Q: What does SevenNet-0 (machine-learned potential) give for In4GaTe5 in R-3m?
A: The polycrystalline shear modulus in the Voigt-Reuss-Hill approximation is 13.32 GPa, the Young's modulus (Voigt–Reuss–Hill average) is 35.15 GPa, the elastic stiffness constant C11 is 48.08 GPa, the elastic stiffness constant C12 is 22.22 GPa, the elastic stiffness constant C13 is 27.14 GPa and the elastic stiffness constant C33 is 43.38 GPa.

Q: What does PBEsol give for Al in Fm-3m (remark: doubtful)?
A: The polycrystalline shear modulus in the Voigt-Reuss-Hill approximation is 29.74 GPa, the Young's modulus (Voigt–Reuss–Hill average) is 79.54 GPa, the ν_VRH is 0.337, the speed of sound (longitudinal, polycrystalline) is 6.627 km/s, the polycrystalline transverse sound velocity is 3.283 km/s and the θ_D from the mean sound velocity is 433.2 K.
When it is measured, the shear modulus is 25 GPa (approximate), the Young's modulus is 70 GPa (fcc), the Poisson's ratio is 0.33 (cast), the longitudinal speed of sound is 6.4 km/s (plate (bulk) velocity), the transverse speed of sound is 3.08 km/s (polycrystal, 293 K) and the Debye temperature is 375 K.

Q: What does r²SCAN give for Mg2CdZn3O6 in R3?
A: The polycrystalline shear modulus in the Voigt-Reuss-Hill approximation is 39.31 GPa, the Young's modulus (Voigt–Reuss–Hill average) is 107.2 GPa, the highest phonon frequency at q = 0 for the cell used in the calculation is 593.2 cm-1, the ν_VRH is 0.363, the speed of sound (longitudinal, polycrystalline) is 6.030 km/s and the polycrystalline transverse sound velocity is 2.793 km/s.

Task: estimate the PBE result for ordered Ga0.5Al0.5Sb in R3m.
Answer: polycrystalline shear modulus in the Voigt-Reuss-Hill approximation 28.85 GPa, Young's modulus (Voigt–Reuss–Hill average) 71.81 GPa, elastic stiffness constant C11 90.07 GPa, elastic stiffness constant C12 27.81 GPa and elastic stiffness constant C13 22.65 GPa

Q: What does PBEsol give for delafossite CuScO2 in R-3m?
A: The polycrystalline shear modulus in the Voigt-Reuss-Hill approximation is 46.25 GPa, the Young's modulus (Voigt–Reuss–Hill average) is 125.7 GPa, the elastic stiffness constant C11 is 217.6 GPa, the elastic stiffness constant C12 is 72.20 GPa and the elastic stiffness constant C13 is 108.7 GPa.

Task: estimate the PBE result for Cd2TiSnO6 in R3.
Answer: polycrystalline shear modulus in the Voigt-Reuss-Hill approximation 42.40 GPa, Young's modulus (Voigt–Reuss–Hill average) 115.3 GPa, highest phonon frequency at q = 0 for the cell used in the calculation 621.4 cm-1, ΔE_mix vs. R-3 CdTiO3 and R-3 CdSnO3 25.79 meV atom⁻¹, ν_VRH 0.360 and speed of sound (longitudinal, polycrystalline) 5.551 km/s

Task: estimate the PBEsol result for zinc-blende InP in F-43m (+0.75% biaxial strain in the (111) plane).
Answer: polycrystalline shear modulus in the Voigt-Reuss-Hill approximation 31.97 GPa, Young's modulus (Voigt–Reuss–Hill average) 82.09 GPa, strain energy E_s 1.223 meV atom⁻¹, half-trace of the in-plane stress tensor (compression negative) 1.017 GPa and ν_VRH 0.284
Experimentally, InP (zincblende, F-43m) has a Poisson's ratio of 0.369 (300 K, stress and strain within {111} plane; derived from measured elastic constants, ultrasonic wave velocity). Experimentally, unstrained InP (F-43m) has a Young's modulus of 89 GPa. Experimentally, unstrained InP (zincblende, F-43m) has a shear modulus of 36.5 GPa (isotropic polycrystal average).

Task: estimate the SevenNet-l3i5 (machine-learned potential) result for Ru11Ni in Pmm2.
Answer: polycrystalline shear modulus in the Voigt-Reuss-Hill approximation 83.65 GPa, Young's modulus (Voigt–Reuss–Hill average) 229.3 GPa, ν_VRH 0.371, speed of sound (longitudinal, polycrystalline) 5.891 km/s, polycrystalline transverse sound velocity 2.669 km/s and θ_D from the mean sound velocity 373.6 K